[r²SCAN+rVV10] C8H5CuN7O2 in P-1: layer net moment = 1 μB per formula unit, layer thickness between outermost nuclei = 5.95 Å, layer spacing in the crystal = 6.55 Å, shortest contact between layers = 2.36 Å